Within r2SCAN meta-GGA, Ta3Nb2Fe2 [I4/mmm] is found to have an energy above hull of 50 meV/atom, a cohesive energy of 6.59 eV/atom, a states at Fermi level of 0.67 per eV per atom, an unenhanced Sommerfeld coefficient of 10.99 mJ/(mol K²), a density of 12.52 g/cm³ and a formation energy with spin-orbit coupling of -0.015 eV/atom.